DFT results

Formula & Space group & Theory & Electronic band gap at the r2SCAN+SOC level [eV] \\
\hline
AcHTe & P-6m2 & r²SCAN + spin-orbit coupling & 2.33 \\
Ra(BF4)Cl & Pmn21 & r²SCAN + spin-orbit coupling & 6.31 \\
Ta$_6$LaCs$_2$O$_3$Br$_{15}$ & P$\bar{3}$1c, No. 163 & r²SCAN + spin-orbit coupling & 1.34 \\
KYHgS3 & Cmcm & r²SCAN + spin-orbit coupling & 2.25 \\